Simulation summary

| Compound | Symmetry | experiment | Functional | Formation energy [eV/atom] |
|---|---|---|---|---|
| Br9Rb3Sn2 | No. 156 | - | r2SCAN+rVV10 | -1.35 |
| SmAl2Ge2 | P-3m1 | - | r²SCAN | -0.52 |
| TaTeCl | P31m | - | r2SCAN+rVV10 | -0.76 |
| BrFeO3Sr2 | No. 129 | - | r2SCAN+rVV10 | -2.58 |
| Cl3Rb2Tl | No. 164 | - | r2SCAN+rVV10 | -1.92 |
| LiMnO4V | No. 82 | - | r2SCAN+U | -2.32 |
| CrN2Ti | No. 166 | - | r²SCAN | -1.37 |
| Cr2NaO4 | No. 12 | - | PBE | -1.92 |
| Ba2O6SnTc | No. 123 | - | r²SCAN | -2.42 |
| (C3H4N2)(C2N2S4) | No. 1 | - | r2SCAN+D3 | 0.17 |
| Cl3CrRb | No. 152 | - | PBE+U | -1.73 |
| BiCs2F6Tl | No. 164 | - | r²SCAN | -2.52 |
| Ag2HfSe3 | C2/m | - | r2SCAN+rVV10 | -0.75 |
| inverse perovskite CInTi3 | - | - | PBEsol | -0.62 |
| Br2HgLi2 | No. 139 | - | r2SCAN+rVV10 | -1.30 |
| O4Sb2Zn | No. 135 | - | r²SCAN | -1.48 |
| Co3Mn8Ni2Pd3 | No. 221 | - | r²SCAN | -0.28 |
| BC2Mn6Si | No. 38 | - | r²SCAN | -0.20 |
| Cu2GaInO4 | No. 12 | - | PBEsol | -1.24 |
| Mn4BiSb3 | Pmm2 | - | r²SCAN | -0.18 |
| BrCdCl4Cs3 | No. 140 | - | r2SCAN+rVV10 | -1.99 |
| CaMnAl | Imma | - | r²SCAN | -0.19 |
| Al3Ge4La2 | No. 64 | - | r²SCAN | -0.54 |
| EuZnSbF | P4/nmm | - | r2SCAN+rVV10 | -1.94 |
| CMnN2 | No. 166 | - | r2SCAN+rVV10 | -0.34 |
| AlAuLa | No. 109 | - | PBE | -0.71 |
| GeHLa | No. 63 | - | r²SCAN | -0.90 |
| GeSe | No. 166 | GeSe (Pnma): formation enthalpy -50.3 kJ/mol, or -0.261 eV/atom (298.15 K, fluorine combustion calorimetry) | r2SCAN+rVV10 | -0.24 |
| MoTa | No. 221 | - | PBE | -0.18 |
| GaGe3La2Mn2 | No. 119 | - | r²SCAN | -0.71 |
| HfOs2 | No. 194 | - | PBE | -0.38 |
| Ti4Ru5Sb2 | P-3m1 | - | r²SCAN | -0.60 |